DFT results

With r2SCAN+rVV10 with HSE06 band edges, we obtain for FeAs2(001) [Pnnm] covered by RbDyO2(0001) [R-3m] (remark: 4f levels left out) a VBO (RbDyO2 − FeAs2) of -0.19 eV and a CBO (RbDyO2 − FeAs2) of 3.52 eV.

With DFT (r2SCAN), we obtain for NbGaBa2O6 [#225] an average frequency weighted by the Ba partial VDOS of 120 cm-1, an average frequency weighted by the Ga partial VDOS of 205 cm-1, an average frequency weighted by the Nb partial VDOS of 259 cm-1 and an average frequency weighted by the O partial VDOS of 397 cm-1.

Calculations on Au2Ca6N3Cl [#164] with DFT (r2SCAN) yield an Au 5d orbital occupancy per atom of 9.9, a DOS-weighted average of E − E_VBM over occupied Au 5d states of -3.22 eV, a N 2p orbital occupancy per atom of 4.9, a DOS-weighted average of E − E_VBM over occupied N 2p states of -0.39 eV, a Cl 3p orbital occupancy per atom of 5.8 and a DOS-weighted average of E − E_VBM over occupied Cl 3p states of -4.69 eV.

Calculations on Zn8TiHf3 [#156] with DFT (r2SCAN) yield an electronic DOS at the Fermi energy of 0.34 per eV per atom.

With DFT (r2SCAN), we obtain for SnAg2YS4 [#119] an electronic DOS at the Fermi energy of 0.24 per eV per atom.

Calculations on SnRh3 [#194] with DFT (r2SCAN) yield a Drude plasma frequency of 3.90 eV, a r.m.s. Fermi speed of 3.24 ×10⁵ m/s, a figure of merit ρ_0λ of 12.2 ×10⁻¹⁶ Ω m², a lowest plasma frequency ω_p of 3.25 eV, a maximum Drude plasma frequency of 4.95 eV and a best-axis ρλ of 7.41 ×10⁻¹⁶ Ω m².

With hybrid DFT (HSE06), we obtain for Y3Ca3As2PS3 [#8] an aggregate shear-wave velocity V_S of 3.489 km/s and a Θ_D (elastic) of 398.7 K.

Calculations on WRu3O8 [#71] with DFT (r2SCAN) yield a density of 7.934 g/cm³, a mean nearest-neighbour (NN) spacing of 1.923 Å, a unit-cell edge length a of 5.820 Å, a b of 6.584 Å, a c lattice constant of 6.719 Å and an average distance from Ru to its 6 nearest neighbors of 2.001 Å.